{"compound": "hexagonal La2O3", "system": "C hopping between interstitial positions, +4 charge state", "method": "HSE06 hybrid DFT", "remark": "The lowest form's or the saddle's largest moves, in the smaller cell and then in HSE06, add up to over 0.8 Å, so HSE06's value is less sure; In earlier runs, with structures that HSE06 relaxed itself, its barrier was 1.57 eV, so r2SCAN's may not suit this or the later methods; this method missed its lab check", "migration barrier (within the (0 0 1) plane) [eV]": 1.47}
{"compound": "BaO", "system": "O migration by the vacancy mechanism, rock-salt, charge +2", "method": "r2SCAN meta-GGA", "remark": "not checked against measurements", "migration barrier (one hop, over the shortest distance, 3.92 Å) [eV]": 0.90}
{"compound": "rutile GeO2", "system": "C hopping between interstitial positions, +4 charge state", "method": "HSE06 hybrid DFT", "migration barrier (along [0 0 1]) [eV]": 1.42}
{"compound": "4H-SiC", "system": "migration of the O_C–Vac_C pair, neutral", "method": "RPA+ on HSE06's orbitals", "remark": "this method missed its lab check", "migration barrier (within the (0 0 1) plane) [eV]": 3.22}
{"compound": "β-Ga2O3", "system": "He hopping between interstitial positions, neutral", "method": "RPA+ on HSE06's orbitals", "remark": "this method missed its lab check", "migration barrier (along [0 1 0]) [eV]": 0.61}
{"compound": "monoclinic ZnAs2", "system": "Zn vacancy migration, path: the easiest", "method": "r2SCAN on a learned potential's paths", "migration barrier [eV]": 1.27}
{"compound": "zinc-blende BAs", "system": "Al hopping between interstitial positions, +3 charge state", "method": "CCSD(T) embedded in RPA+", "remark": "The region's orbitals weren't clearly set apart from the rest in both structures, so the two regions may not be alike; The program warned of embedding_orbital_count_uncertain; this method missed its lab check", "migration barrier (in all three dimensions) [eV]": 2.10}
{"compound": "BiO2", "space_group": "C2/c", "system": "O vacancy migration, ion charge: -2, path: the easiest", "method": "r2SCAN on a learned potential's paths", "migration barrier [eV]": 0.50}
{"compound": "Y3Al5O12", "space_group": "Ia-3d", "system": "Ga migration by the interstitial mechanism, garnet, charge +1", "method": "r2SCAN meta-GGA", "migration barrier (in all three dimensions) [eV]": 0.51}
{"compound": "zircon-type HfSiO4", "system": "Sn hopping between interstitial positions, neutral", "method": "r2SCAN meta-GGA", "remark": "The lowest form's or the saddle's largest moves, in the smaller cell and then in HSE06, add up to over 0.8 Å, so HSE06's value is less sure", "migration barrier (along [0 0 1]) [eV]": 0.30, "upper bound on the migration barrier (in all three dimensions) [eV]": 1.37}
{"compound": "brannerite-type ZnV2O6", "space_group": "C2/m", "system": "Zn hopping between interstitial positions, ion charge: 2, path: the easiest", "method": "r2SCAN on a learned potential's paths", "migration barrier [eV]": 0.38}
{"compound": "CdTe", "system": "Pt migration by the interstitial mechanism, zinc-blende, charge 0", "method": "RPA+ on r2SCAN's orbitals", "remark": "this method missed its lab check", "migration barrier (in all three dimensions) [eV]": 0.53}